Computed values

Crystal	Space group	Functional	Isochoric specific heat at 298 K [J/(g K)]
BaCoTeO<sub>6</sub>	C2	r2SCAN+U	0.395
RbScO<sub>2</sub>	P6<sub>3</sub>/mmc	r2SCAN meta-GGA	0.514
YScO<sub>2</sub>(O<sub>2</sub>)	Cm	r2SCAN meta-GGA	0.577
CsMn2V2O7Cl	Pma2	r2SCAN+U	0.516
FeAsP	P21/c	r2SCAN meta-GGA	0.394
Nd<sub>2</sub>Ta<sub>2</sub>O<sub>7</sub>Cl<sub>2</sub>	C2/m	r2SCAN meta-GGA	0.314
Mn4P6ON12	I-43m	r2SCAN meta-GGA	0.580
ZnAlVO<sub>4</sub>	Imma	r2SCAN+U	0.604